Simulation summary

r2SCAN meta-GGA predicts that Al<sub>2</sub>NbPt<sub>3</sub> (#123) has a Nb 4d partial density of states at the Fermi level per eV per Nb atom of 1.06, a Pt 5d partial density of states at the Fermi level per eV per Pt atom of 0.36 and an Al 3p partial density of states at the Fermi level per eV per Al atom of 0.18.
HSE06 hybrid DFT gives BiInNi<sub>6</sub> (#123) a size of the largest magnetic moment inside any nickel atomic sphere of 0.82 μB.
r2SCAN meta-GGA predicts that Cu<sub>4</sub>NiSc (#216) has a compression modulus of 145 GPa.
SCAN gives tetragonal lead(II) tungstate a compression modulus of 80 GPa. Measurements on it find a bulk modulus of 64 GPa (scheelite, 298 K, isothermal, K' fixed at 4, high-pressure X-ray diffraction).
r2SCAN with HSE06 band edges gives P<sub>i</sub> in wurtzite boron monophosphide (at the chemical potential limit most favorable to the defect) an energy of formation for net charge +1 with the electron chemical potential at the VBM of 6.78 eV, an energy of formation for net charge 0 with the electron chemical potential at the VBM of 7.53 eV and an energy of formation for net charge -1 with the electron chemical potential at the VBM of 8.38 eV.
r2SCAN meta-GGA gives GeHfNi (#216) (temp. 600 K) a cutoff frequency for 50% of the phonon heat transport in 100 nm grains of 80 cm^-1 and a cutoff frequency for 90% of the phonon heat transport in 100 nm grains of 141 cm^-1.
GGA-PBEsol gives Cr2Fe5Ni (I4/mmm) (remark: doubtful) a C13 of 122.4 GPa, a C33 of 262.9 GPa, a C44 of 179.2 GPa, a highest spin magnetic moment among all atomic sites of 1.564 μB, a Poisson's ratio (Voigt–Reuss–Hill average) of 0.208 and an isotropic aggregate V<sub>P</sub> of 6.377 km/s.
dielectric-dependent PBE0 predicts that an a-SrO/Ga<sub>2</sub>AsSb stack (remark: a learned potential made the glass; this method failed its lab check) has a computed insulator band gap of 4.125 eV.
r2SCAN meta-GGA gives ScMo4 (I4/m) a compression modulus of 197 GPa.
r2SCAN meta-GGA predicts that MgSO<sub>4</sub> (magnesium sulphate) (#63) (P = 2.5 GPa) has a computed lowest direct bandgap of 6.944 eV.
r2SCAN+rVV10 predicts that KMnTe2 (I-4m2) has a Mn–Te nearest-neighbor distance of 2.65 Å and a K–Te nearest-neighbor distance of 3.63 Å.
r2SCAN meta-GGA gives FeNi<sub>2</sub>(001) surface (#12) (Ni termination above Fe) a workfunction of 4.28 eV.
r2SCAN meta-GGA gives Co<sub>2</sub>InTi (#225) a G-modulus of 90.3 GPa, an elastic modulus of 225 GPa, a Poisson ratio (ν) of 0.25, a ρ of 8.30 g cm⁻³, an inverse volume compressibility of 149 GPa and a universal anisotropy index A^U of 0.22.
r2SCAN+rVV10 with HSE06 band edges gives a bcc Nb(100) contact on anti-PbCl2-type Cs<sub>2</sub>S(001), fit 4 (remark: this method failed a lab check: a barrier's change between two metals on one substrate) an n-type barrier height of 0.575 eV and a p-type barrier height of 2.64 eV.
r2SCAN meta-GGA predicts that Hf<sub>2</sub>Li<sub>12</sub>Mg<sub>3</sub>N<sub>18</sub>Zr<sub>7</sub>(021) surface (#12) (remark: may be polar) has a surface formation energy of 1.92 J m-2.
r2SCAN meta-GGA gives CGaTi<sub>3</sub> (#10) a gallium electric field gradient (V<sub>zz</sub>) of 9.00 ×10²¹ V/m², a η of the EFG at Ga of 0.04, an abs(C<sub>Q</sub>) for Ga of 37.2 MHz, a highest ν<sub>NQR</sub>(Ga) of 18.6 MHz, a carbon electric field gradient (V<sub>zz</sub>) of -0.34 ×10²¹ V/m² and a η of the EFG at C of 0.73.
r2SCAN with HSE06 band edges gives In<sub>Cu</sub> in Cu<sub>3</sub>GaIn<sub>2</sub>Se<sub>6</sub> (#5) (2b (0 0.25 0.5), allowed μ<sub>i</sub> giving the lowest defect E<sub>form</sub>) (remark: further charges may be stable) a formation energy for E<sub>F</sub> in the middle of the band gap of 0.51 eV.
GGA-PBEsol predicts that Cu<sub>3</sub>La<sub>3</sub>Sb<sub>4</sub> (#220) (-1.5% biaxial strain parallel to (110)) has an average volume per atom of 22.7 A^3/atom.
GGA-PBEsol predicts that Pb6S5Se (C2/m) (+1.6% uniaxial strain along [100], other dimensions held) has a strain energy of 1.960 meV per atom and a uniaxial stress (tension positive) of 1.537 GPa.
Ziman's formula (on r2SCAN's electron-phonon coupling, with PBEsol's spin-orbit correction) gives PbSc (#141) a d ln ρ<sub>e</sub>-ph/dT at T = 300 K (r2SCAN, SOC-corrected where applicable) of 0.357 % per K.
N12 gives AlBa<sub>5</sub>Ga<sub>5</sub> (#187) a formation energy of -0.33 eV per atom.
r2SCAN+U+rVV10 predicts that Cl<sub>6</sub>HgKNi (#5) has an E_above_hull of 113 meV per atom, a ρ of 3.49 g cm⁻³ and an E<sub>form</sub> (SOC) of -1.014 eV per atom.
r2SCAN+rVV10 with HSE06 band edges gives S<sub>O</sub> in C<sub>2</sub>H<sub>10</sub>As<sub>2</sub>N<sub>2</sub>O<sub>4</sub> (#15) (site (0.2, 0.1, 0.2), multiplicity 8, Wyckoff letter f) (remark: further charges may be stable) a donor level (+/0) above E<sub>v</sub> of 0.65 eV and a donor ionization energy (+/0) of 4.12 eV.
r2SCAN meta-GGA predicts that Sc3TiTa3N8 (R-3m) has a visible light transmittance of a 10 nm film of 70 %, a width of the hyperbolic frequency range of 0.00 eV and a mean imaginary dielectric constant ε₂ due to interband transitions at wavelengths of 800 to 2500 nm of 14.